Calculated properties

Calculations on USb2 (Pnma) with DFT-HSE06 (remark: another spin order may be lower) yield a total magnetic moment per formula unit of 2.07 μB.

Calculations on Mn$_{2}$AgAl$_{3}$ (P4/mmm) with PBEsol+SOC (remark: other calculations of this phase find no net moment) yield a total magnetic moment per formula unit of 4.11 μB.

With sX-LDA, we obtain for NbMoSeTe$_{3}$ (P3m1) (remark: another spin order may be lower) a total magnetic moment per formula unit of 0.93 μB.

With LAK, we obtain for TiFePb$_{2}$O$_{6}$ (Fm$\bar{3}$m) (remark: another spin order may be lower) a total magnetic moment per formula unit of 4.00 μB.